| compound | symmetry | theory | result |
|---|---|---|---|
| monoclinic sodium orthoniobate (Na3NbO4) | C2/m, No. 12 | DFT (r2SCAN) | elastic constant (C44) 38.2 GPa; elastic constant (C55) 41.0 GPa; elastic constant (C66) 58.7 GPa; elastic constant (C15) 12.2 GPa; elastic constant (C25) -8.4 GPa; elastic constant (C35) 2.9 GPa |
| BaMg2Cu2 | C2/m | DFT (r2SCAN) | elastic constant (C11) 51.7 GPa; elastic constant (C12) 20.2 GPa; elastic constant (C13) 19.1 GPa; elastic constant (C22) 58.0 GPa; elastic constant (C23) 29.2 GPa; elastic constant (C33) 67.4 GPa |
| monoclinic PtTe2S6 | C2/m, No. 12 | r²SCAN+rVV10 | elastic constant (C11) 24.6 GPa; elastic constant (C12) 9.6 GPa; elastic constant (C13) 8.4 GPa; elastic constant (C22) 129 GPa; elastic constant (C23) 31.9 GPa; elastic constant (C33) 53.2 GPa |
| NbWTe4 | Cm | r²SCAN+rVV10 | elastic constant (C11) 51.1 GPa; elastic constant (C12) 30.5 GPa; elastic constant (C13) 31.0 GPa; elastic constant (C22) 121 GPa; elastic constant (C23) 36.7 GPa; elastic constant (C33) 126 GPa |
| BiCrNbO6 | Cmm2 | r²SCAN+U | elastic constant (C11) 401 GPa; elastic constant (C12) 14.6 GPa; elastic constant (C13) 143 GPa; elastic constant (C22) 372 GPa; elastic constant (C23) 112 GPa; elastic constant (C33) 383 GPa |
| tetragonal intermetallic MgZn2Ga | P4/mmm, No. 123 | DFT (r2SCAN) | elastic constant (C11) 125 GPa; elastic constant (C12) 43.0 GPa; elastic constant (C13) 39.8 GPa; elastic constant (C33) 118 GPa; elastic constant (C44) 20.5 GPa; elastic constant (C66) 16.6 GPa |
| trigonal intermetallic Li3CeBi2 | P-3m1, No. 164 | DFT (r2SCAN) | elastic constant (C11) 84.5 GPa; elastic constant (C12) 15.0 GPa; elastic constant (C13) 18.3 GPa; elastic constant (C33) 78.2 GPa; elastic constant (C44) 29.5 GPa; elastic constant (C14) -15.0 GPa |
| Y4Bi2TeSe | P2/m | r²SCAN+rVV10 | elastic constant (C46) 22.7 GPa |
| monoclinic lanthanum gold silicide La2AuSi2 | C2/m, No. 12 | DFT (r2SCAN) | elastic constant (C11) 132 GPa; elastic constant (C12) 49.8 GPa; elastic constant (C13) 46.4 GPa; elastic constant (C22) 140 GPa; elastic constant (C23) 52.1 GPa; elastic constant (C33) 138 GPa |
| triclinic Sr2La2MgRu3O12 | P1, No. 1 | DFT (r2SCAN) | elastic constant (C24) 2.6 GPa; elastic constant (C25) 2.3 GPa; elastic constant (C26) 0.0 GPa; elastic constant (C34) -1.8 GPa; elastic constant (C35) 3.1 GPa; elastic constant (C36) -0.6 GPa |
| Cu2TiSe3 | C2/m | DFT (r2SCAN) | elastic constant (C44) 26.0 GPa; elastic constant (C55) 30.3 GPa; elastic constant (C66) 23.0 GPa; elastic constant (C15) 16.9 GPa; elastic constant (C25) 10.3 GPa; elastic constant (C35) 11.7 GPa |
| Ba8IrAu2Zn | P2/m | DFT (r2SCAN) | elastic constant (C44) 8.0 GPa; elastic constant (C55) 10.8 GPa; elastic constant (C66) 7.8 GPa; elastic constant (C15) 0.6 GPa; elastic constant (C25) 0.0 GPa; elastic constant (C35) 0.8 GPa |
| hexagonal intermetallic LaRh6Bi4 | P-6m2, No. 187 | DFT (r2SCAN) | elastic constant (C11) 175 GPa; elastic constant (C12) 131 GPa; elastic constant (C13) 113 GPa; elastic constant (C33) 185 GPa; elastic constant (C44) 31.6 GPa |
| monoclinic C7H7ClCoN2O4 | C2/c, No. 15 | r²SCAN+rVV10 | elastic constant (C44) 1.1 GPa; elastic constant (C55) 17.7 GPa; elastic constant (C66) 1.8 GPa; elastic constant (C15) -14.7 GPa; elastic constant (C25) -2.3 GPa; elastic constant (C35) -5.2 GPa |
| monoclinic C12H10O2PbS2 | P21/c, No. 14 | r²SCAN+rVV10 | elastic constant (C44) 13.7 GPa; elastic constant (C55) 9.0 GPa; elastic constant (C66) 9.2 GPa; elastic constant (C15) -13.3 GPa; elastic constant (C25) -2.6 GPa; elastic constant (C35) 0.2 GPa |
| tetragonal hafnium platinum arsenide HfPt5As | P4/mmm, No. 123 | DFT (r2SCAN) | elastic constant (C11) 278 GPa; elastic constant (C12) 193 GPa; elastic constant (C13) 164 GPa; elastic constant (C33) 257 GPa; elastic constant (C44) 45.6 GPa; elastic constant (C66) 97.1 GPa |